When rhombohedral Co2O6ScSn (R3, #146) is calculated with r2SCAN+U, the electrons per atom (filled shells, Sn 5p) is 0.9, the band centre from the valence band top (filled shells, Sn 5p) is -4.51 eV, the electrons per atom (filled shells, O 2p) is 5.1 and the band centre from the valence band top (filled shells, O 2p) is -2.98 eV. We ran r2SCAN meta-GGA on BaAu11Ge (C2/m) and found that its electrons per atom (filled shells, Ge 4p) is 3.1 and its band centre from the Fermi level (filled shells, Ge 4p) is -4.22 eV. We ran r2SCAN meta-GGA on Ti2Co7 (Fmmm) and found that its electrons per atom (filled shells, Ti 3d) is 2.9, its band centre from the Fermi level (filled shells, Ti 3d) is -2.31 eV, its electrons per atom (filled shells, Co 3d) is 7.8 and its band centre from the Fermi level (filled shells, Co 3d) is -2.83 eV. We ran r2SCAN meta-GGA on orthorhombic Sc2SnZn5 (Cmcm, #63) and found that its electrons per atom (filled shells, Sn 5p) is 3.8 and its band centre from the Fermi level (filled shells, Sn 5p) is -2.75 eV.